With r2SCAN+rVV10, we obtain for rhombohedral BiAlO3 in R-3 (temperature: 300 K) an a-axis lattice thermal conductivity of 18 W/m-K, a κ_L along b of 18 W/m-K and a c-axis lattice thermal conductivity of 3.3 W/m-K.

Calculations on K2LiBi in Cmcm with r2SCAN+rVV10 shifted to the HSE06 gap yield a zero-frequency electronic refractive index of 2.70, an optical dielectric constant of 7.29, an optical constant n at 589 nm of 3.68, an optical anisotropy Δn in the long-wavelength limit of 0.100, a birefringence at 589 nm of 0.310 and a direct optical absorption onset E_onset at 1 μm⁻¹ of 1.11 eV.

Calculations on H in an interstitial position (H_i) in tetragonal rutile SnO2 with HSE06 yield a (1+/0) charge transition level below the CBM of 0.03 eV.

Calculations on amorphous germanium-antimony-tellurium (21 at.% Ge, 37 at.% Sb and 42 at.% Te) with r2SCAN with HSE06's shift (remark: a learned potential made the glass; this method failed a lab check: Tauc gap, between like materials) yield a calculated optical band gap (Tauc) of 0.379 eV.

With r2SCAN+rVV10, we obtain for triclinic C6H3N2SBr in P-1 a stiffness matrix element C44 of 8.0 GPa, a stiffness matrix element C55 of 4.8 GPa, a stiffness matrix element C66 of 6.4 GPa, a stiffness matrix element C14 of -1.0 GPa, a stiffness matrix element C15 of 1.1 GPa and a stiffness matrix element C16 of -1.3 GPa.

Calculations on Hf2N2Se in P-3m1 with r²SCAN yield a constant-volume specific heat capacity at 298 K of 0.215 J g⁻¹ K⁻¹.

With r2SCAN+SOC, we obtain for monoclinic LaYSc2Au4Al4 in C2/m a density of states N(E) averaged over approximately E_F ± 0.4 eV of 0.464 states/eV per atom.

With r²SCAN, we obtain for rhombohedral LiLuC2O6 in R-3 (uniaxially strained by +0.8% along [0001]) a lowest zone-centre optic mode frequency (negative when imaginary) of 98.60 cm^-1, an average ε_∞ of 2.873, a directionally averaged long-wavelength refractive index of 1.695 and a refractive index difference n_e − n_o of -0.213.